| Compound | Symmetry | Theory | Result |
|---|---|---|---|
| Ge2Bi2Se5 | No. 160 | rVV10 | unit cell volume (hexagonal axes) 757.2 Å³; number of atoms in the cell 27; volume per atom 28.05 Å³ |
| Ni15SnSb4 | P4/mmm | r2SCAN meta-GGA | unit cell volume 251.4 Å³; number of formula units Z 1 |
| MgSc2Hf | No. 123 | SevenNet-0 (machine-learned potential) | unit cell volume 93.88 Å³; number of atoms in the cell 4; volume per atom 23.47 Å³ |
| Au2Sc2SnS4 | No. 8 | r2SCAN+rVV10 | unit cell volume 2598 Å³; number of atoms in the cell 126 |